indium monoselenide (InSe) [Pnnm, no. 58] by PET-OMAD-S (machine-learned potential) (remark: doubtful: it relaxed to a cell whose proportions differ from the given one's by over 8%) -> cell volume 204.9 Å³, number of atoms in the cell 8
Ti2Sn3TaSe3S3 [P63, no. 173] by r2SCAN+rVV10 -> unit cell volume (Z = 2) 534.2 Å³
ScTi4Ir5 [P4/mmm, no. 123] by PET-OMAD-S (machine-learned potential) -> volume of the unit cell 149.5 Å³, number of atoms in the cell 10
YPtNi3Pd [Imma, no. 74] by SevenNet-0 (machine-learned potential) -> volume of the conventional unit cell (Z = 4) 369.9 Å³, volume per atom 15.41 Å³
HfSn3Se8 [P-3m1, no. 164] by PBE+D3(BJ) -> cell volume (Z = 1) 303.9 Å³
W3Ti [Pm-3n, no. 223] by GGA-PBEsol -> unit cell volume (8 atoms) 126.7 Å³
Ba2BiInS5 [Pnma, no. 62] by r2SCAN+rVV10 -> conventional cell volume (Z = 4) 1011 Å³
Zr6InAl [Pm-3, no. 200] by r²SCAN -> volume of the conventional unit cell 175.1 Å³, number of formula units Z 1
VMoC [P3m1, no. 156] by r²SCAN -> cell volume V 34.85 Å³, number of formula units Z 1, volume per atom 11.62 Å³
Cs2LiCrBr6 [P-3m1] by GGA-PBEsol -> unit cell volume (Z = 1) 304.6 Å³, volume per atom 30.46 Å³
TaNiH3 [Cmcm, no. 63] by r²SCAN -> cell volume V 141.0 Å³, number of atoms in the cell 20
Mg3Fe3(AsO4)4 [P21/c, no. 14] by r2SCAN+U -> volume of the conventional unit cell (Z = 2) 647.4 Å³
Sn5C4Ge [R3m] by GGA-PBEsol -> conventional cell volume (hexagonal axes) 543.3 Å³, number of formula units Z 3
CeCu2Sn2 [I4/mmm, no. 139] by HSE -> unit cell volume (10 atoms) 215.5 Å³
UCo2Ge2 [P4/mmm, no. 123] by r²SCAN (remark: doubtful) -> volume of the unit cell (10 atoms) 159.5 Å³, volume per atom 15.95 Å³
LuMgAl [Imma, no. 74] by r²SCAN -> volume of the unit cell (Z = 4) 258.2 Å³